Formula & Space group & Method & Result \\
\hline
HfZrFeRh & F-43m & r²SCAN & unit cell volume (Z = 4) 270.1 Å³; volume per atom 16.88 Å³ \\
O5Po2Rb2 & #32 & r²SCAN & unit cell volume 345.1 Å³; number of formula units Z 2 \\
Pd3CuIn2 & P4/mmm & r2SCAN-L & unit cell volume 98.40 Å³; number of formula units Z 1 \\
MgPbSSe & #166 & PBEsol & unit-cell volume (hexagonal axes) 548.5 Å³; number of atoms in the cell 24; volume per atom 22.85 Å³ \\
H6MgV2 & #139 & HSE06 & unit-cell volume 128.7 Å³; number of formula units Z 2 \\
SbSc5Se4 & #71 & r2SCAN+rVV10 & conventional cell volume 423.2 Å³; number of formula units Z 2 \\
O5Ta2 & #12 & r2SCAN+SOC & cell volume V 245.0 Å³; number of formula units Z 2 \\
Au7Cu5Mg & #44 & r²SCAN & unit cell volume (26 atoms) 410.0 Å³ \\
EuThF6 & P-6m2 & r²SCAN & unit cell volume (Z = 1) 109.8 Å³ \\
Al2B2Mg & #164 & r2SCAN+rVV10 & conventional cell volume 67.25 Å³; number of formula units Z 1 \\
Sr2Zn3Ge & Fmmm & r2SCAN+rVV10 & cell volume V (Z = 8) 1162 Å³ \\
GeSiTi2 & #47 & LDA & conventional cell volume 57.70 Å³; number of formula units Z 1 \\
CuHfNb & #129 & HSE12 & conventional cell volume 103.9 Å³; number of atoms in the cell 6 \\
Sn2YZn & #123 & r2SCAN-L & unit cell volume 93.34 Å³; number of atoms in the cell 4; volume per atom 23.33 Å³ \\
GaNiSn & #166 & PBEsol & cell volume (hexagonal axes) 308.3 Å³; number of formula units Z 6 \\
K3NaPb8 & #156 & PBE & unit cell volume 426.5 Å³; number of formula units Z 1 \\
Sc4CuAu3 & Im-3m & r²SCAN & cell volume V (16 atoms) 301.3 Å³ \\
Ag2F6U & #189 & HSE06 & cell volume V (Z = 1) 128.8 Å³ \\
GaMgPd2 & #63 & PET-OMat-S (machine-learned potential) & cell volume 247.3 Å³; number of atoms in the cell 16 \\
Cl2FFe & #9 & r2SCAN+U+rVV10 & unit-cell volume (Z = 4) 292.2 Å³; volume per atom 18.26 Å³ \\
Lu8Ge3RuO20 & P1 & r²SCAN & unit cell volume 428.5 Å³; number of formula units Z 1 \\
Al6As5In2N3 & #6 & r²SCAN & volume of the conventional unit cell 293.5 Å³; number of formula units Z 1 \\
Cl5H2In & #1 & r2SCAN+D3(BJ)-ATM & unit cell volume 193.9 Å³; number of formula units Z 1; volume per atom 24.23 Å³ \\
AlGaSb2 & #160 & r2SCAN+D4 & unit-cell volume (hexagonal axes, 12 atoms) 345.9 Å³ \\
BaF6Nb2 & #162 & optPBE-vdW & volume of the conventional unit cell (9 atoms) 139.8 Å³ \\
F6InPd & #14 & PET-MAD-S 1.6 (machine-learned potential) & volume of the unit cell 217.0 Å³; number of formula units Z 2 \\
Se8Sn2Zr3 & #12 & PET-OMAD-S (machine-learned potential) & volume of the unit cell 700.4 Å³; number of atoms in the cell 26; volume per atom 26.94 Å³ \\
Sr2CuO2(CO3) & I4/m & r²SCAN & conventional cell volume 913.0 Å³; number of atoms in the cell 72 \\
CoPt & P63/mmc & r²SCAN & conventional cell volume (4 atoms) 53.72 Å³ \\
CaMoSe4 & #88 & PET-OMat-S (machine-learned potential) & unit cell volume 670.6 Å³; number of atoms in the cell 24 \\
SiTe2 & #14 & r²SCAN & volume of the conventional unit cell (36 atoms) 1232 Å³ \\
TiCoIrGa & F-43m & r²SCAN & cell volume V (Z = 4) 216.3 Å³; volume per atom 13.52 Å³ \\